{"formula": "Co2RhNb", "sg": "P4/mmm", "xc": "r2SCAN", "min. optical phonon freq. at Γ (imag. as negative) [cm-1]": 158.4, "phonon-limited in-plane resistivity ρ_ab at room temperature [micro-ohm cm]": 10.36, "ρ_ph(300 K) along c [micro-ohm cm]": 9.837, "total EPC strength λ": 0.211, "electron mean free path λ (300 K) [nm]": 12.22}
{"formula": "InKS2", "sg": "P3m1", "xc": "PET-OMat-S (machine-learned potential)", "min. optical phonon freq. at Γ (imag. as negative) [cm-1]": 62.96}
{"formula": "delafossite AgInO2", "sg": "R-3m", "case": "-2.4% uniaxial strain along [1-100]", "xc": "LDA", "min. optical phonon freq. at Γ (imag. as negative) [cm-1]": 76.84}
{"formula": "SnCaTe2", "sg": "P4/mmm", "xc": "SOGGA11", "min. optical phonon freq. at Γ (imag. as negative) [cm-1]": 34.25}
{"formula": "NbInO4", "sg": "Cmcm", "xc": "PBEsol", "min. optical phonon freq. at Γ (imag. as negative) [cm-1]": 104.5, "mean phonon thermal conductivity κ_ph at a temperature of 300 K [W/m-K]": 8.924, "lattice thermal conductivity (κ_xx + κ_yy + κ_zz)/3 at room temperature with one isotope per element [W/m-K]": 8.931}
{"formula": "Cu4Zn5", "sg": "I4/mmm", "case": "at 8 GPa", "xc": "SevenNet-l3i5 (machine-learned potential)", "remark": "doubtful: it relaxed to a cell whose proportions differ from the given one's by over 8%", "min. optical phonon freq. at Γ (imag. as negative) [cm-1]": 120.7}
{"formula": "beta-MoB", "sg": "Cmcm", "case": "-0.8% (001) biaxial strain", "xc": "PBEsol", "min. optical phonon freq. at Γ (imag. as negative) [cm-1]": 215.6}
{"formula": "AlYO3", "sg": "P3m1", "xc": "MACE-MPA-0 (machine-learned potential)", "min. optical phonon freq. at Γ (imag. as negative) [cm-1]": 125.9}
{"formula": "Al3Zn3Zr2", "sg": "Pmmm", "xc": "PET-MAD-S 1.6 (machine-learned potential)", "min. optical phonon freq. at Γ (imag. as negative) [cm-1]": 104.5}
{"formula": "Bi2OS2", "sg": "P4/nmm", "case": "shear strain of +6.75% between the [001] and [100] directions", "xc": "HSE06+D3", "min. optical phonon freq. at Γ (imag. as negative) [cm-1]": 21.85}
{"formula": "Y2Se2Te", "sg": "Immm", "xc": "PET-OMAD-S+D3(BJ) (machine-learned potential)", "min. optical phonon freq. at Γ (imag. as negative) [cm-1]": 28.36}
{"formula": "TiCd2Se2S2", "sg": "Fmm2", "xc": "PET-OMAD-S (machine-learned potential)", "min. optical phonon freq. at Γ (imag. as negative) [cm-1]": 42.51}